DFT results

Calculations on Ag2Nb2SeS5 (Cm) with DFT (r2SCAN) yield a unit cell volume (20 atoms) of 379.5 Å³.